Computed values

compound	method	remark	computed electronic gap counting tail states [eV]
amorphous 79SiO2–11MgO–10TiO2 (mol%)	HSE06 hybrid DFT	a learned potential made the glass	4.431
amorphous 76.3SiO2–15.6Al2O3–8.1TiO2 (mol%)	HSE06 hybrid DFT	a learned potential made the glass	5.083